Calculations on Sn8Si17O32S18 (space group R-3m) with r2SCAN+rVV10 yield a net magnetic moment μ of 0.00 μ_B/atom. Calculations on sodium beryllium fluoride (NaBeF3) (space group C2/c) with r2SCAN+rVV10 yield a net magnetic moment μ of 0.00 μ_B/atom. With optB86b-vdW, we obtain for Ta2TeSe (space group P-6m2) a net magnetic moment μ of 0.00 μ_B/atom. Calculations on SiHS (space group P2_1/c) with r2SCAN yield a net magnetic moment μ of 0.00 μ_B/atom. Calculations on magnesium zinc telluride (MgZn3Te4) (space group Pnma) with r2SCAN+rVV10 yield a net magnetic moment μ of 0.00 μ_B/atom. With r2SCAN, we obtain for barium yttrium oxide (BaY2O4) (space group Fd-3m) a net magnetic moment μ of 0.00 μ_B/atom. Calculations on MgV2F6 (space group P21) with r2SCAN+U yield a net magnetic moment μ of 0.00 μ_B/atom. Calculations on lithium beryllium fluoride (LiBeF3) (space group R-3c) with r2SCAN yield a net magnetic moment μ of 0.00 μ_B/atom. Calculations on Mg3AsN (space group Cmcm) with r2SCAN+rVV10 yield a net magnetic moment μ of 0.00 μ_B/atom. With r2SCAN+U, we obtain for cesium rubidium iron oxide (CsRbFe2O4) (space group P2_1) a net magnetic moment μ of 0.00 μ_B/atom. With r2SCAN+U, we obtain for lithium manganese oxide (LiMn3O6) (space group Cm) a net magnetic moment μ of 1.00 μ_B/atom. Calculations on Ag2GaBSe4 (space group I-4) with r2SCAN+rVV10 yield a net magnetic moment μ of 0.00 μ_B/atom. Calculations on sodium barium aluminum fluoride (NaBaAlF6) (space group F-43m) with r2SCAN yield a net magnetic moment μ of 0.00 μ_B/atom. With r2SCAN, we obtain for intermetallic ScMgPd3 (space group I4mm) a net magnetic moment μ of 0.00 μ_B/atom. Calculations on NaCuTe (space group P4/nmm) with r2SCAN+rVV10 yield a net magnetic moment μ of 0.00 μ_B/atom. Calculations on intermetallic Y3Os (space group Pnma) with r2SCAN yield a net magnetic moment μ of 0.00 μ_B/atom. Calculations on bismuth iridium oxide (Bi2Ir2O7) (space group Fd-3m) with r2SCAN yield a net magnetic moment μ of 0.00 μ_B/atom. With rev-vdW-DF2, we obtain for bismuth fluoride (BiF3) (space group Cmcm) a net magnetic moment μ of 0.00 μ_B/atom. Calculations on intermetallic SrAuBi (space group P-6m2) with r2SCAN yield a net magnetic moment μ of 0.00 μ_B/atom. Calculations on Rb2NbO2(AsO4) (space group C222_1) with r2SCAN yield a net magnetic moment μ of 0.00 μ_B/atom. Calculations on intermetallic Ra2Pd2PtTl (space group Cm) with r2SCAN yield a net magnetic moment μ of 0.00 μ_B/atom. Calculations on lanthanum rhenium nitride (LaReN3) (space group Pm-3m) with PBE yield a net magnetic moment μ of 0.00 μ_B/atom. Calculations on strontium manganese hydride (SrMnH8) (space group P4_2/nmc) with PBE yield a net magnetic moment μ of 0.00 μ_B/atom. Calculations on LiCaAl(OH)6 (space group P1) with r2SCAN+rVV10 yield a net magnetic moment μ of 0.00 μ_B/atom.